First-principles data

Formula & Symmetry & Functional & Unit cell volume [Å³] & Number of formula units Z \\
\hline
ThSe$_{2}$I$_{2}$ & C2/m, monoclinic & r2SCAN+rVV10 & 757.0 & 4 \\